First-principles data

With r2SCAN, we obtain for the Mössbauer hyperfine parameters of 99Ru in RuTl3O7 (Pbam) a δ(Ru) relative to metallic Ru of 0.11 mm/s, an electric quadrupole interaction parameter eQV_zz for ruthenium of 0.66 mm/s, an electric field gradient Vzz at Ru of 8.47 ×10²¹ V/m² and an EFG asymmetry (Ru) of 0.17. With r2SCAN, we obtain for the Mössbauer hyperfine parameters of 99Ru in SnRu2U2 (P4/mbm) a δ(Ru) relative to metallic Ru of 0.11 mm/s, an electric quadrupole interaction parameter eQV_zz for ruthenium of -0.91 mm/s, an electric field gradient Vzz at Ru of -11.8 ×10²¹ V/m² and an EFG asymmetry (Ru) of 0.65. With r2SCAN, we obtain for the Mössbauer hyperfine parameters of 99Ru in RuPdBa2O6 (I4/m) a δ(Ru) relative to metallic Ru of 0.15 mm/s, an electric quadrupole interaction parameter eQV_zz for ruthenium of -0.37 mm/s, an electric field gradient Vzz at Ru of -4.81 ×10²¹ V/m² and an EFG asymmetry (Ru) of 0.06. With r2SCAN, we obtain for the Mössbauer hyperfine parameters of 99Ru in PtRu2Zr3 (P4/mmm) a δ(Ru) relative to metallic Ru of -0.02 mm/s, an electric quadrupole interaction parameter eQV_zz for ruthenium of 0.15 mm/s, an electric field gradient Vzz at Ru of 1.97 ×10²¹ V/m² and an EFG asymmetry (Ru) of 0.00. Calculations on the Mössbauer hyperfine parameters of 99Ru in ZnRuFeNb (I-4m2) with r2SCAN yield a δ(Ru) relative to metallic Ru of -0.13 mm/s, an electric quadrupole interaction parameter eQV_zz for ruthenium of 0.14 mm/s, an electric field gradient Vzz at Ru of 1.78 ×10²¹ V/m² and an EFG asymmetry (Ru) of 0.00. Calculations on the Mössbauer hyperfine parameters of 99Ru in Ru2YBa3O9 (P63/mmc) with r2SCAN yield a δ(Ru) relative to metallic Ru of -0.06 mm/s, an electric quadrupole interaction parameter eQV_zz for ruthenium of -0.74 mm/s, an electric field gradient Vzz at Ru of -9.57 ×10²¹ V/m² and an EFG asymmetry (Ru) of 0.00. Calculations on the 99Ru Mössbauer spectrum of Zr2Nb2Ru (I4/mmm) with r2SCAN yield a δ(Ru) relative to metallic Ru of -0.07 mm/s, an electric quadrupole interaction parameter eQV_zz for ruthenium of -0.35 mm/s, an electric field gradient Vzz at Ru of -4.51 ×10²¹ V/m² and an EFG asymmetry (Ru) of 0.00.